Calculated properties

WCuO3F2 [#11], at 600 K by r2SCAN meta-GGA -> lattice thermal conductivity κL 2.1 W/(m·K), lattice thermal conductivity without isotope scattering 2.1 W/(m·K), polycrystalline lattice thermal conductivity (100 nm grain size) 2.0 W/(m·K), lattice thermal diffusivity (D_lat) 0.70 mm²/s, constant-volume volumetric heat capacity ρc_v 3.01 MJ/(m³ K), mode-heat-capacity-weighted average anharmonic linewidth as a percentage of frequency 7.6
CuNiBaAs2 [#119] by r2SCAN meta-GGA -> number of electrons in occupied 4s states per As atom 1.8, band center ε_4s − EF of occupied As states -11.28 eV, number of electrons in occupied 4p states per As atom 4.2, band center ε_4p − EF of occupied As states -3.34 eV